Formula & Space group & Theory & Electronic specific heat coefficient γ calculated with r2SCAN [mJ/(mol K²)] \\
\hline
zirconium niobium tin hydride (ZrNb$_{2}$SnH$_{6}$) & I4/mmm, #139 & r2SCAN with the coupling to phonons & 10.61 \\
Sc8O7N & Fm-3m & r2SCAN with the coupling to phonons & 18.29 \\